Calculated properties

At the PBEsol level, CsRbAgAsCl6 (F-43m) shows a conventional cell volume of 1077 Å³ and a number of formula units Z of 4.

According to MACE-MPA-0 (machine-learned potential), Na4Fe2ZnCdAs4 (I-42m) (remark: not the ground state) has a conventional cell volume of 489.9 Å³ and a number of formula units Z of 2.

According to PET-OMat-S (machine-learned potential), rhombohedral AsGa$_{5}$N$_{2}$Sb$_{2}$ (No. 160) has a conventional cell volume (hexagonal axes) of 623.0 Å³, a number of atoms in the cell of 30 and a volume per atom of 20.77 Å³.

According to r2SCAN, Fe2Se3 (Imm2) has a conventional cell volume of 244.3 Å³, a number of formula units Z of 2 and a volume per atom of 24.43 Å³.

According to LDA, orthorhombic Pd$_{2}$V (No. 71) has a conventional cell volume of 81.06 Å³, a number of atoms in the cell of 6 and a volume per atom of 13.51 Å³.

According to r2SCAN+D3, Ni2MnGa (Fm-3m) has a conventional cell volume of 189.0 Å³, a number of atoms in the cell of 16 and a volume per atom of 11.81 Å³.

According to PBE+U, tetragonal GdRe$_{4}$Si$_{6}$ (No. 121) has a conventional cell volume (Z = 2) of 383.7 Å³.

At the vdW-DF2 level, beta-GaSe (P63/mmc) shows a conventional cell volume (Z = 4) of 225.8 Å³.

According to r2SCAN, CaY2Ag2Al7 (R-3m) has a conventional cell volume (hexagonal axes) of 707.0 Å³ and a number of atoms in the cell of 36.

At the HSE06 level, BiInSe3 (Pnma) shows a conventional cell volume (Z = 4) of 570.3 Å³.

According to MACE-MPA-0 (machine-learned potential), tetragonal Ga$_{3}$InTe$_{4}$ (No. 121) has a conventional cell volume of 480.0 Å³ and a number of formula units Z of 2.

At the PET-OMat-S (machine-learned potential) level, Ta3CN2 (Amm2) shows a conventional cell volume (Z = 2) of 140.9 Å³ and a volume per atom of 11.75 Å³.